Computed values

compound  symmetry  case  experiment  method  result
MgGe2O5  Cmcm  -  -  r2SCAN meta-GGA  net spin moment 0.0 Bohr magnetons per atom
fcc Al (111) on tetragonal Ti2N (110), fit 3  -  -  -  r²SCAN+rVV10  interface separation energy 3.36 J m⁻²; shortest interatomic distance across the interface 2.61 Å; work function of Al minus that of Ti2N 0.757 eV
cubic zirconium oxysulfide  -  n-type carriers  -  HSE06 with spin–orbit coupling  S (300 K, doping 1e+18 cm⁻³) -647 μV K⁻¹; S (300 K, doping 1e+19 cm⁻³) -449 μV K⁻¹; S (300 K, doping 1e+20 cm⁻³) -259 μV K⁻¹; S (300 K, doping 1e+21 cm⁻³) -95 μV K⁻¹
bismuth antimonide (BiSb)  I4mm  -  BiSb (R-3m): density 8.392 g/cm³ (284.15 K, specific gravity of Bi-Sb alloy)  r²SCAN+rVV10  crystallographic density Dx 8.42 g cm⁻³; ΔE vs. competing phases 20 meV/atom; cohesive energy (E_coh) 2.67 eV atom⁻¹; electronic DOS g(EF) 0.06 per eV per atom
La5AgSe8  I-4  -  -  rev-vdW-DF2  computed E_gap 1.5 eV
copper zinc tin sulfide (Cu2ZnSnS4)  Pmn2_1  -  -  r2SCAN meta-GGA  cv at 298 K 0.414 J/g·K
In0.4375Al0.5625P0.1875Sb0.8125/InAs0.5625P0.125Sb0.3125 heterostructure, pseudomorphic on InAs(001)  -  -  -  HSE06 with spin–orbit coupling  conduction band offset Ec(InAs0.5625P0.125Sb0.3125) − Ec(In0.4375Al0.5625P0.1875Sb0.8125) -1.171 eV; valence band offset Ev(In0.4375Al0.5625P0.1875Sb0.8125) − Ev(InAs0.5625P0.125Sb0.3125) 0.029 eV; computed energy gap of In0.4375Al0.5625P0.1875Sb0.8125 1.213 eV
W2MoSe6  P3m1  -  -  HSE06 hybrid DFT  computed E_gap 1.5 eV
ordered CsMg0.5Zn0.5As  P-4m2  -  -  G₀W₀@r²SCAN  computed G₀W₀ gap 1.53 eV
Mg3InTe4  I-42m  -  -  r²SCAN+rVV10  real part of the dielectric function at 633 nm 6.9; optical dielectric constant (imaginary part, 633 nm) 1.9
BaPb2F6  Immm  -  -  N12  average electron effective mass 0.85 m_e
Na2PdS2  Cmc2_1  -  -  r2SCAN meta-GGA  crystallographic density Dx 3.63 g cm⁻³; ΔE vs. competing phases -25 meV/atom; cohesive energy (E_coh) 3.43 eV atom⁻¹